Computed values

tetragonal Pb2PdHgO4 (P4/mmm, tetragonal) / DFT-LDA (remark: doubtful: it relaxed to a cell whose proportions differ from the given one's by over 8%) / volume of the conventional unit cell (Z = 1) 131.3 Å³ / volume per atom 16.41 Å³
rhombohedral MgTeF6 (R-3, rhombohedral) / r2SCAN meta-GGA / volume of the unit cell (hexagonal axes, 24 atoms) 343.7 Å³
rhombohedral GaAlSbAs (R3m, rhombohedral) / DFT-LDA / cell volume V (hexagonal axes) 301.1 Å³ / number of atoms in the cell 12
monoclinic PtIrPd2Ge2Si2 (Pm, monoclinic) / PW91 / unit-cell volume 127.6 Å³ / number of atoms in the cell 8